| Crystal | Functional | Remark | Result |
|---|---|---|---|
| La(001) on YOF(0001) (rhombohedral oxyfluoride structure) | r2SCAN+rVV10 | this method failed a lab check: a work of adhesion's change between two substrates | reversible work per unit area to separate the interface into two free surfaces 0.64 J m-2; adhesion energy W_ad (capped at twice the metal's surface energy) 0.64 J m-2; contact angle (CA) 104 ° |
| R-3m PtTe(0001) on Fd-3m Ge(111) | r2SCAN+rVV10 | this method failed a lab check: work of separation | work per unit area to separate the interface into two free surfaces 1.43 J m-2 |
| P-42₁c Pd₄Se(100) on I-4 Ti₃Ge(101) | r2SCAN+rVV10 | - | work per unit area to separate the interface into two free surfaces 4.73 J m-2; shortest interatomic distance across the interface 2.43 Å; work function difference (Pd₄Se minus Ti₃Ge) 1.13 eV |
| Fm-3m CoSi₂(110) on P2₁3 CoSi(110) | r2SCAN+rVV10 | - | work per unit area to separate the interface into two free surfaces 2.87 J m-2; shortest interatomic distance across the interface 2.23 Å; work function difference (CoSi₂ minus CoSi) -0.10 eV |
| P-3m1 Ta₂C(01-11) on Pnma NdScO₃(100) | r2SCAN+rVV10 | this method failed a lab check: work of separation | work per unit area to separate the interface into two free surfaces 1.85 J m-2 |
| P-4m2 Ga₂AsP(100) [zincblende (110)] on P-3m1 Er₂O₂Se(01-11) | r2SCAN+rVV10 | - | work per unit area to separate the interface into two free surfaces 0.78 J m-2; shortest interatomic distance across the interface 2.03 Å; potential step due to the interface dipole 1.00 eV |
| Al(111) on top of Ni₂Si(210) | r2SCAN+rVV10 | this method failed its lab check | reversible work per unit area to separate the interface into two free surfaces 2.92 J m-2; adhesion energy W_ad (capped at twice the metal's surface energy) 2.06 J m-2; contact angle (CA) 0 ° |
| F-43m GaAs(110) on P63/mmc MoSe2(0001) | r2SCAN+rVV10 | - | work per unit area to separate the interface into two free surfaces 0.260 J m-2; shortest interatomic distance across the interface 3.51 Å; potential step due to the interface dipole -0.0403 eV |
| F-43m BeSe(110) on I-42d CuGaS2(110), fit 2 | r2SCAN+rVV10 | - | reversible work per unit area to separate the interface into two free surfaces 0.20 J m-2; shortest interatomic distance across the interface 2.15 Å; interface dipole barrier -0.05 eV |
| P213 CoSi(110) on P6/mmm TaB2(10-11) | r2SCAN+rVV10 | - | work per unit area to separate the interface into two free surfaces 2.45 J m-2; shortest interatomic distance across the interface 1.98 Å; work function difference (CoSi minus TaB₂) 0.55 eV |
| I-42d ZnSnP₂(100) on I4₁/a BaWO₄(001) | r2SCAN+rVV10 | - | work per unit area to separate the interface into two free surfaces 0.36 J m-2; shortest interatomic distance across the interface 3.08 Å; potential step due to the interface dipole -0.01 eV |
| I4/mmm WSi₂(101) on R-3m Bi₂Se₃(0001) | r2SCAN+rVV10 | this method failed a lab check: work of separation | work per unit area to separate the interface into two free surfaces 0.66 J m-2 |
| F-43m SiGe(110) on I-42d CuGaSe₂(110) | r2SCAN+rVV10 | - | work per unit area to separate the interface into two free surfaces 1.83 J m-2; shortest interatomic distance across the interface 2.31 Å; potential step due to the interface dipole 0.311 eV |
| P3₁21 GeO₂(10-10) on C2/c Nb₂O₅(100) | r2SCAN+rVV10 | - | work per unit area to separate the interface into two free surfaces 2.55 J m-2; shortest interatomic distance across the interface 1.75 Å; potential step due to the interface dipole -1.06 eV |
| Fm-3m Au(111) on P-3m1 Sm2O2S(0001) | r2SCAN+rVV10 | this method failed a lab check: work of separation | work per unit area to separate the interface into two free surfaces 0.859 J m-2 |
| Fm-3m La(100) on P6₃/mcm Zr₅Al₃C(10-10) | r2SCAN+rVV10 | - | work per unit area to separate the interface into two free surfaces 2.21 J m-2; shortest interatomic distance across the interface 2.97 Å; work function difference (La minus Zr₅Al₃C) -1.88 eV |